{"compound": "PbB₂O₃F₂", "space_group": "P31m, #157", "system": "two-dimensional crystal, 1 layer", "method": "HSEsol", "remark": "doubtful", "VBM depth below vacuum [eV]": 12.21}
{"compound": "C₄H₁₂N₂O₆V₂(101) surface", "space_group": "P2₁/c, #14", "system": "top layer half a layer of O₂H₂, then H (out of VCNH), H (out of COH₃), COH₂ (out of COH₃), VCN (out of VCNH), half a layer of O₂H₂ and O₂H₂, from the bulk band edges", "method": "DFT-HSE06", "VBM depth below vacuum [eV]": 7.92}
{"compound": "Ba3P3N7", "space_group": "P2/c", "system": "(001) surface, ending in Ba over PN, from the bulk band edges", "method": "DFT-HSE06", "VBM depth below vacuum [eV]": 3.89}
{"compound": "BaLa2CoS5", "space_group": "I4/mcm", "system": "(001) surface, ending in half a plane of S over La2S, from the bulk band edges", "method": "DFT-HSE06", "VBM depth below vacuum [eV]": 6.52}